Calculated properties

GGA-PBEsol gives Al3B3As4Sb2 (P3m1, No. 156) a spectral reflectance at 589 nm of 35.60 %, a n(589 nm) of 3.884, an extinction coefficient k at 589 nm of 0.520, a n(193 nm) of 1.125 and an extinction coefficient k at 193 nm of 2.723.